## K2U3Te4O18 (space group P-1)
r²SCAN+rVV10 results
unit cell volume (Z = 1): 419.6 Å³

## tetragonal bismuth chloride oxide
rev-vdW-DF2 results
unit cell volume (6 atoms): 113.2 Å³

## CuPt-ordered AlGaAs2
GFN1-xTB (tight binding) results
unit-cell volume (hexagonal axes): 273.8 Å³
number of formula units Z: 3
volume per atom: 22.82 Å³

## CaPt4As6 (space group C2/c)
r2SCAN results
conventional cell volume (44 atoms): 858.0 Å³

## Ti2SiO6 (space group P-31m)
r2SCAN results
unit cell volume (Z = 1): 82.53 Å³

## Cs3KBr2I2 (space group R-3m)
PBEsol results
conventional cell volume (hexagonal axes): 1142 Å³
number of formula units Z: 3

## SnSi3Ge4 (space group P3m1)
PBE results
unit cell volume: 190.2 Å³
number of formula units Z: 1

## Te3SeO8 (space group C2)
r2SCAN results
unit cell volume: 356.2 Å³
number of formula units Z: 2

## cesium metaphosphate (CsPO3) (space group P212121)
r²SCAN+rVV10 results
cell volume V (Z = 4): 361.0 Å³

## Ca12MnV7O32 (space group P1)
r2SCAN results
volume of the unit cell (52 atoms): 654.7 Å³

## BaInSiF (space group P4/nmm)
HSE06 results
volume of the conventional unit cell (8 atoms): 191.4 Å³

## Na8Pd3As (space group R-3m)
r2SCAN results
cell volume V (hexagonal axes, Z = 3): 849.6 Å³